Computed values

When LiCrN$_2$ in Pna2$_1$ is calculated with r2SCAN, the local magnetic moment on Cr is 1.01 Bohr magnetons.